rhombohedral nickel subsulphide | PBE+D3 (remark: D3 may have made this false) | spin moment at the Ni site 0.00 Bohr magnetons
GaMnNi2 in No. 225 | optB86b-vdW | spin moment at the Ni site 0.37 Bohr magnetons | spin moment at the Mn site 3.27 Bohr magnetons; vs lab value: ordered moment 0.24 μB (L2_1, for Ni, extrapolated to 0 K by fit, polarised neutron scattering), ordered moment 2.74 μB (L2_1, for Mn, extrapolated to 0 K by fit, polarised neutron scattering)